First-principles data

Pd2In3 in P-3m1, +1% [11-20] uniaxial strain by GGA-PBEsol => min. optical phonon freq. at Γ (imag. as negative) 90.13 cm-1
Ta2TiWN2 in P21/m by SevenNet-0 (machine-learned potential) => min. optical phonon freq. at Γ (imag. as negative) 63.40 cm-1
Ta2RuNiSn2 in I-42d by GGA-PBEsol => min. optical phonon freq. at Γ (imag. as negative) 85.15 cm-1
Mg2LaNbO6 in R3 by r²SCAN => min. optical phonon freq. at Γ (imag. as negative) 113.2 cm-1, one-third of the trace of the high-frequency dielectric tensor 4.189, direction-averaged n(0) 2.047, birefringence (ne − no) -0.094